1. Ge2N3H in Cmc21: r2SCAN meta-GGA ΔE_f -0.2 eV per atom
2. Mg6InBi in P4/mmm, No. 123: r2SCAN meta-GGA interband part of Im ε(ω) at a photon energy of 3 eV 9.5, interband part of Im ε(ω) at a photon energy of 5 eV 2.1
3. orthorhombic MoO3(100)/tetragonal AlGaAs2(100) [zincblende (110)] interface: r²SCAN+rVV10 with HSE06 band edges E_v(MoO3) - E_v(AlGaAs2) -2.96 eV, E_c(MoO3) - E_c(AlGaAs2) -1.51 eV
4. BaCo2AsP in I4mm: r²SCAN + spin-orbit coupling m_orb(Co) for M ∥ c 0.009 μB
5. YHBrI in P63mc, No. 186, ε_[0001] = +1%, uniaxial: rVV10 calculated lowest direct bandgap 3.234 eV
6. Pt0.743Po0.257S2 in P-3m1, No. 164, random alloy: HSE06 hybrid DFT calculated band gap 1.3 eV
7. Ba2Pt4In3Bi in P-4m2, No. 115: r2SCAN meta-GGA closest Pt–In contact distance 2.70 Å, closest Pt–Bi contact distance 2.78 Å, closest Ba–Pt contact distance 3.49 Å
8. RbYP4O12 in P21/c, No. 14: r2SCAN meta-GGA average QTAIM atomic volume of Rb 26.9 Å^3, average QTAIM atomic volume of Y 12.1 Å^3, average QTAIM atomic volume of P 2.9 Å^3, average QTAIM atomic volume of O 15.6 Å^3